First-principles data

D022-TiGa3 / the RPA on formation and cohesion (on PBEsol's orbitals) / RPA cohesive energy 3.48 eV/atom